Computed values

Crystal	Space group	Functional	Result
Eu4Mg3H14	P-62m	DFT (r2SCAN)	electric field gradient Vzz at Mg 1.49 ×10²¹ V/m²; EFG asymmetry parameter η at the Mg site 0.14; Mg quadrupolar coupling magnitude 7.19 MHz; maximum magnesium nuclear quadrupole resonance (NQR) frequency 2.15 MHz
CaAgF6	P-1	DFT (r2SCAN)	electric field gradient Vzz at Ag -14.5 ×10²¹ V/m²; EFG asymmetry parameter η at the Ag site 0.24; electric field gradient Vzz at Ca -0.90 ×10²¹ V/m²; EFG asymmetry parameter η at the Ca site 0.67; Ca quadrupolar coupling magnitude 0.886 MHz; maximum calcium nuclear quadrupole resonance (NQR) frequency 0.181 MHz
Mg2Ag3Sn2	Immm	DFT (r2SCAN)	electric field gradient Vzz at Mg 0.40 ×10²¹ V/m²; EFG asymmetry parameter η at the Mg site 0.01; Mg quadrupolar coupling magnitude 1.93 MHz; maximum magnesium nuclear quadrupole resonance (NQR) frequency 0.579 MHz; electric field gradient Vzz at Sn 8.99 ×10²¹ V/m²; EFG asymmetry parameter η at the Sn site 0.37
ordered Sr0.5Ca0.5Pd2Sn	P-6m2	DFT (r2SCAN)	electric field gradient Vzz at Sr -7.05 ×10²¹ V/m²; EFG asymmetry parameter η at the Sr site 0.00; Sr quadrupolar coupling magnitude 52.0 MHz; maximum strontium nuclear quadrupole resonance (NQR) frequency 8.66 MHz; electric field gradient Vzz at Ca -2.54 ×10²¹ V/m²; EFG asymmetry parameter η at the Ca site 0.00
tyrrellite (CuCo2Se4)	-	DFT (r2SCAN)	electric field gradient Vzz at Cu 0.00 ×10²¹ V/m²; electric field gradient Vzz at Co -2.15 ×10²¹ V/m²; EFG asymmetry parameter η at the Co site 0.00; Co quadrupolar coupling magnitude 21.8 MHz; maximum cobalt nuclear quadrupole resonance (NQR) frequency 4.67 MHz; electric field gradient Vzz at Se 1.07 ×10²¹ V/m²
K2AcNpO6	P2_1/c	DFT (r2SCAN)	electric field gradient Vzz at K -1.07 ×10²¹ V/m²; EFG asymmetry parameter η at the K site 0.82; K quadrupolar coupling magnitude 1.56 MHz; maximum potassium nuclear quadrupole resonance (NQR) frequency 0.860 MHz; electric field gradient Vzz at Ac 3.57 ×10²¹ V/m²; EFG asymmetry parameter η at the Ac site 0.47
Sn(BF4)I	C2/m	r2SCAN+rVV10	electric field gradient Vzz at I -39.4 ×10²¹ V/m²; EFG asymmetry parameter η at the I site 0.29; I quadrupolar coupling magnitude 656 MHz; maximum iodine nuclear quadrupole resonance (NQR) frequency 194 MHz
La7Al	Fm-3m	DFT (r2SCAN)	electric field gradient Vzz at Al 0.00 ×10²¹ V/m²
PbRe2O6	R-3m	DFT (r2SCAN)	electric field gradient Vzz at Re -1.40 ×10²¹ V/m²; EFG asymmetry parameter η at the Re site 0.99; Re quadrupolar coupling magnitude 65.8 MHz; maximum rhenium nuclear quadrupole resonance (NQR) frequency 17.4 MHz
LiRh2Si2	P4/mbm	DFT (r2SCAN)	electric field gradient Vzz at Si -2.64 ×10²¹ V/m²; EFG asymmetry parameter η at the Si site 0.59
CaIr(BO3)2	R-3	DFT (r2SCAN)	electric field gradient Vzz at Ca -2.89 ×10²¹ V/m²; EFG asymmetry parameter η at the Ca site 0.02; Ca quadrupolar coupling magnitude 2.85 MHz; maximum calcium nuclear quadrupole resonance (NQR) frequency 0.610 MHz; EFG asymmetry parameter η at the B site 0.01
NbMnSi	P4/nmm	DFT (r2SCAN)	electric field gradient Vzz at Nb -6.05 ×10²¹ V/m²; EFG asymmetry parameter η at the Nb site 0.00; Nb quadrupolar coupling magnitude 46.8 MHz; maximum niobium nuclear quadrupole resonance (NQR) frequency 7.80 MHz; electric field gradient Vzz at Mn 2.73 ×10²¹ V/m²; EFG asymmetry parameter η at the Mn site 0.00
Y3Pd2	R-3	DFT (r2SCAN)	electric field gradient Vzz at Pd -8.97 ×10²¹ V/m²; EFG asymmetry parameter η at the Pd site 0.57; Pd quadrupolar coupling magnitude 143 MHz; maximum palladium nuclear quadrupole resonance (NQR) frequency 40.6 MHz
FeCoP4	P2/m	DFT (r2SCAN)	electric field gradient Vzz at Fe 6.62 ×10²¹ V/m²; EFG asymmetry parameter η at the Fe site 0.92; electric field gradient Vzz at Co -7.85 ×10²¹ V/m²; EFG asymmetry parameter η at the Co site 0.96; Co quadrupolar coupling magnitude 79.7 MHz; maximum cobalt nuclear quadrupole resonance (NQR) frequency 15.4 MHz
CoTa2S5	Cmcm	r2SCAN+rVV10	electric field gradient Vzz at Co 7.43 ×10²¹ V/m²; EFG asymmetry parameter η at the Co site 0.07; Co quadrupolar coupling magnitude 75.4 MHz; maximum cobalt nuclear quadrupole resonance (NQR) frequency 16.2 MHz; electric field gradient Vzz at Ta 8.99 ×10²¹ V/m²; EFG asymmetry parameter η at the Ta site 0.73
Tl2MgNp3O12	P-1	r2SCAN+U	electric field gradient Vzz at Tl -5.36 ×10²¹ V/m²; EFG asymmetry parameter η at the Tl site 0.88; electric field gradient Vzz at Mg -0.62 ×10²¹ V/m²; EFG asymmetry parameter η at the Mg site 0.75; Mg quadrupolar coupling magnitude 2.99 MHz; maximum magnesium nuclear quadrupole resonance (NQR) frequency 0.824 MHz
Ba6CeO8	Fm-3m	DFT (r2SCAN)	electric field gradient Vzz at Ba 13.6 ×10²¹ V/m²; EFG asymmetry parameter η at the Ba site 0.75; Ba quadrupolar coupling magnitude 77.9 MHz; maximum barium nuclear quadrupole resonance (NQR) frequency 42.5 MHz; electric field gradient Vzz at Ce 0.00 ×10²¹ V/m²
Na5Sn2	R-3m	DFT (r2SCAN)	electric field gradient Vzz at Sn 8.46 ×10²¹ V/m²; EFG asymmetry parameter η at the Sn site 0.00
Y2Au3Al4Si2	Cmmm	DFT (r2SCAN)	electric field gradient Vzz at Y 2.34 ×10²¹ V/m²; EFG asymmetry parameter η at the Y site 0.47; electric field gradient Vzz at Si 2.82 ×10²¹ V/m²
Li2CaGeO4	I-42m	DFT (r2SCAN)	electric field gradient Vzz at O 7.78 ×10²¹ V/m²; EFG asymmetry parameter η at the O site 0.20; O quadrupolar coupling magnitude 4.81 MHz; maximum oxygen nuclear quadrupole resonance (NQR) frequency 1.43 MHz
ScPt2Au	I4/mmm	DFT (r2SCAN)	electric field gradient Vzz at Sc -2.18 ×10²¹ V/m²; EFG asymmetry parameter η at the Sc site 0.00; Sc quadrupolar coupling magnitude 11.6 MHz; maximum scandium nuclear quadrupole resonance (NQR) frequency 2.49 MHz
AgSbTeSe	Cm	r2SCAN+rVV10	electric field gradient Vzz at Te -36.1 ×10²¹ V/m²; EFG asymmetry parameter η at the Te site 0.10; electric field gradient Vzz at Se 26.6 ×10²¹ V/m²; EFG asymmetry parameter η at the Se site 0.10
La4Au	I4/m	DFT (r2SCAN)	electric field gradient Vzz at La 8.41 ×10²¹ V/m²; La quadrupolar coupling magnitude 41.9 MHz; maximum lanthanum nuclear quadrupole resonance (NQR) frequency 8.93 MHz
Ca3OsN3	P63/m	DFT (r2SCAN)	electric field gradient Vzz at Ca 3.80 ×10²¹ V/m²; EFG asymmetry parameter η at the Ca site 0.30; Ca quadrupolar coupling magnitude 3.74 MHz; maximum calcium nuclear quadrupole resonance (NQR) frequency 0.795 MHz; electric field gradient Vzz at N 0.80 ×10²¹ V/m²; EFG asymmetry parameter η at the N site 0.63